ordered HgSe0.5S0.5 in P-4m2, tetragonal
functional: r2SCAN+rVV10
unit cell volume: 109.1 Å³
number of atoms in the cell: 4

LiYS2 in Cmmm
functional: HSE06
unit cell volume: 491.8 Å³
number of atoms in the cell: 24